Computed values

r²SCAN gives CaMg2Ga10 (Fmmm, No. 69) a unit cell volume of 1009 Å³, a number of atoms in the cell of 52 and a volume per atom of 19.41 Å³. r²SCAN gives Tc2Rh (Cmcm) a unit cell volume of 167.5 Å³ and a number of atoms in the cell of 12. r²SCAN gives Ca2RuH6 (Fm-3m, No. 225) a unit cell volume (Z = 4) of 370.9 Å³. HISS gives hexagonal MnCoGe a unit cell volume (6 atoms) of 80.32 Å³ and a volume per atom of 13.39 Å³. r²SCAN predicts that inverse spinel NiIn2S4 (Imma, No. 74) has a unit cell volume of 586.0 Å³ and a number of atoms in the cell of 28. rev-vdW-DF2 gives Li2ZnGeS4 (I-42m) a unit cell volume of 317.8 Å³ and a number of atoms in the cell of 16. r²SCAN gives Li2CN2 (R-3m, No. 166) a unit cell volume (hexagonal axes) of 157.6 Å³ and a number of formula units Z of 3. r2SCAN+rVV10 predicts that Cs2KSb (F-43m) has a unit cell volume of 691.2 Å³ and a number of atoms in the cell of 16. HSE06 predicts that Ag2CdSnS2Se2 (P1) has a unit cell volume (Z = 1) of 211.3 Å³ and a volume per atom of 26.42 Å³. optB86b-vdW predicts that wurtzite BeS has a unit cell volume (Z = 2) of 57.78 Å³. r²SCAN gives CaPtGa (Pnma, No. 62) a unit cell volume (12 atoms) of 237.6 Å³. r²SCAN predicts that SnSb3 (R-3m, No. 166) has a unit cell volume (hexagonal axes, 24 atoms) of 740.4 Å³.